DFT results

## MnIr2Al3 in P4/mmm
HSE06 results
remark: other calculations of this phase find no net moment
total spin moment: 3.23 μB per formula unit

## WTa4CN4 in C2
r²SCAN results
total magnetic moment per formula unit: 0.00 μB

## Cs<sub>3</sub>Au<sub>3</sub>Sb<sub>2</sub> (cesium gold antimonide) in No. 166
HSE06 results
magnetic moment: 0.00 μB/formula unit

## intermetallic BaPdSn in No. 62
r²SCAN results
magnetic moment: 0.00 μB/formula unit

## intermetallic Co<sub>7</sub>Al<sub>3</sub> in No. 12
r²SCAN results
total spin moment: 10.59 μB per formula unit

## CrAlS<sub>3</sub> (chromium aluminum sulfide) in No. 36
rVV10 results
net moment: 3.0 μB/formula unit

## intermetallic CePtGa in No. 62
r²SCAN+rVV10 results
remark: the magnetic order is undecided
magnetic moment: 1.04 μB per formula unit

## SnGeSe<sub>2</sub> in No. 26
r²SCAN+rVV10 results
total magnetic moment: 0.00 μB/formula unit

## KCoMo<sub>2</sub>O<sub>8</sub> (potassium cobalt molybdenum oxide) in No. 164
r²SCAN results
magnetic moment: 0.00 μB per formula unit

## Mn<sub>3</sub>Co<sub>6</sub>Sn<sub>2</sub>Te (manganese cobalt tin telluride) in No. 71
r²SCAN results
magnetic moment: 17.00 μB/formula unit

## Cs2KBiCl6 in P42/m
r²SCAN+rVV10 results
magnetic moment per formula unit: 0.00 μB

## Pb<sub>2</sub>HfTiO<sub>6</sub> (lead hafnium titanium oxide) in No. 99
r²SCAN results
magnetic moment: 0.00 μB per formula unit

## LiCoF<sub>4</sub> (lithium cobalt fluoride) in No. 30
PBE+U results
magnetic moment: 0.00 μB per formula unit

## Sc<sub>4</sub>ZrN<sub>2</sub> (scandium zirconium nitride) in No. 44
r²SCAN results
total moment μ<sub>tot</sub>: 1.11 μB per formula unit

## intermetallic CsTi<sub>3</sub>Bi<sub>5</sub> in No. 191
rev-vdW-DF2 results
magnetic moment per formula unit: 0.00 μB

## intermetallic V<sub>2</sub>CoOs in No. 123
HSE06 results
remark: other calculations of this phase find no net moment
total moment μ<sub>tot</sub>: 2.92 μB per formula unit

## TiRhSi (titanium rhodium silicide) in No. 62
r²SCAN results
total spin moment: 0.00 μB/formula unit

## padmaite (BiPdSe)
r²SCAN results
magnetic moment: 0.00 μB/formula unit

## Fe<sub>4</sub>Co<sub>8</sub>Ga<sub>3</sub>Si (iron cobalt gallium silicide) in No. 221
MS1 results
net magnetic moment: 21.00 μB per formula unit

## U<sub>4</sub>ON<sub>3</sub> in No. 166
r²SCAN results
magnetic moment: 0.00 μB per formula unit

## MoVSe<sub>4</sub> (molybdenum vanadium selenide) in No. 187
PBEsol results
magnetic moment: 0.90 μB per formula unit

## ZrWTeO8 in C2
r²SCAN results
magnetic moment: 0.00 μB/formula unit

## intermetallic RhCo in No. 187
MS2 results
total spin moment: 2.60 μB/formula unit

## LaMg2ZnP3 in P63/mmc
r²SCAN results
total spin moment: 0.00 μB per formula unit

## Fe3Co4Ga in P4/mmm
BEEF-vdW results
total magnetic moment: 14.19 μB per formula unit

## MnFe<sub>3</sub>N (manganese iron nitride) in No. 166
PBEsol results
remark: doubtful; another spin order may be lower
M<sub>tot</sub> per f.u.: 9.39 μB

## intermetallic Ni<sub>5</sub>PdCu<sub>6</sub> in No. 71
r²SCAN results
total spin moment per formula unit: 0.00 μB

## In4As3P in P-43m
r²SCAN+rVV10 results
total spin moment per formula unit: 0.00 μB

## FeRh3Ni3 in I4mm
HSE06 results
remark: doubtful: the cell isn't fully relaxed; another spin order may be lower
magnetic moment: 9.21 μB/formula unit

## intermetallic NbTl<sub>3</sub>Sn in No. 166
r²SCAN results
M<sub>tot</sub> per f.u.: 0.00 μB

## ScCrB4 in Pbam
PBE results
magnetic moment: 0.00 μB per formula unit

## ZnGa<sub>2</sub>Se<sub>4</sub> (zinc gallium selenide) in No. 227
HSE06+D3 results
net magnetic moment: 0.00 μB per formula unit